Simulation summary

Formula; Symmetry; Theory; Formation energy [eV atom⁻¹]
tetragonal GaPbSb (gallium lead antimonide); I4mm, no. 107; r2SCAN+rVV10; 0.1